First-principles data

Formula  Symmetry  Case  Functional  Remark  Result
Sr(OH)Cl  P6_3mc  p-type transport  r2SCAN with spin–orbit coupling  The holes are so heavy that they may hop rather than move in bands, which the calculation assumes  thermoelectric power (TEP) at 900 K with doping of 1e+18 per cubic centimetre 946 uV/K; thermoelectric power (TEP) at 900 K with doping of 1e+19 per cubic centimetre 748 uV/K; thermoelectric power (TEP) at 900 K with doping of 1e+20 per cubic centimetre 549 uV/K; thermoelectric power (TEP) at 900 K with doping of 1e+21 per cubic centimetre 350 uV/K
Rb2SrCd2S4  C2/m  -  r2SCAN+rVV10  -  electron occupation of the 4p subshell per rubidium atom 6.0; band center ε_4p − E_VBM of occupied Rb states -10.42 eV; electron occupation of the 4d subshell per cadmium atom 10; band center ε_4d − E_VBM of occupied Cd states -7.90 eV; electron occupation of the 3p subshell per sulfur atom 5.3; band center ε_3p − E_VBM of occupied S states -1.53 eV
ZrPd6In  P4/mmm  -  PBEsol  -  lowest zone-centre optic mode frequency (negative when imaginary) 102.0 cm-1; e-ph resistivity at 300 K (I ∥ ab) 10.54 micro-ohm cm; e-ph resistivity at 300 K (I ∥ c) 17.86 micro-ohm cm; λ 0.164; electronic mean free path at T = 300 K 26.56 nm
FePd4Ni4  C2/m  -2% biaxial strain in the (100) plane  SevenNet-l3i5 (machine-learned potential)  -  strain-induced change in total energy 10.04 meV per atom; average in-plane stress (tensile positive) -6.103 GPa
tetragonal Ta5Si3(110)/cubic C(110) junction  -  -  r2SCAN+rVV10  -  smallest cross-interface atomic separation 1.87 Å
BaMgSi(100) slab  P4/nmm  outermost layer BaMgSi, subsurface BaMgSi  r²SCAN  -  γ_surf 0.83 J/m^2
ordered Hf0.5Zr0.5O2  P-4m2  at 300 K  r²SCAN  -  frequency at which the normalised accumulated lattice thermal conductivity reaches 50% 173 cm-1; frequency at which the normalised accumulated lattice thermal conductivity reaches 90% 491 cm-1
BaY2Mg2C3  P-1  -  r²SCAN  -  formation energy -0.25 eV atom⁻¹
PtSn3S8  R-3m  at 600 K  r2SCAN+rVV10  -  lattice thermal conductivity along the a axis 9.2 W/m·K; lattice contribution to the b-axis thermal conductivity 9.2 W/m·K; c-axis lattice thermal conductivity 1.1 W/m·K
Dion–Jacobson layered perovskite CsBiNb2O7  -  -  r²SCAN  signs depend on the cell's orientation  r33 Pockels coefficient 16.4 pm/V; r42 Pockels coefficient 3.50 pm/V; r23 Pockels coefficient 3.35 pm/V; r51 Pockels coefficient -0.61 pm/V; r13 Pockels coefficient 0.27 pm/V
CaBiRhO6  P-31c  -  r²SCAN  -  elastic constant C11 214 GPa; elastic constant C12 116 GPa; elastic constant C13 64.8 GPa; elastic constant C33 92.3 GPa; elastic constant C44 46.2 GPa; elastic constant C15 12.2 GPa
Al4AsSe3  I4/mmm  on the lattice of Al4AsS3  HSE06  without LO-TO splitting  maximum zone-center phonon frequency (no LO-TO splitting) 298 cm-1
C16H18N4O2  P-1  -  r2SCAN+rVV10  -  electron occupation of the 2p subshell per nitrogen atom 3.7; band center ε_2p − E_VBM of occupied N states -4.02 eV
Sc3Ni2(100) slab  P4/mbm  no spin  r²SCAN  -  work function Φ 3.28 eV
La3YO6  R-3  Va_O defect, site 18f at 0.03 0.21 0.41, in the growth that favours it most  r2SCAN with HSE06 band edges  further charges may be stable  formation energy (charge +2, Fermi level at VBM) -6.56 eV; formation energy (charge +1, Fermi level at VBM) -3.62 eV; formation energy (charge 0, Fermi level at VBM) 0.55 eV
HfZrO  P3m1  -  PBEsol  -  formation energy -1.82 eV atom⁻¹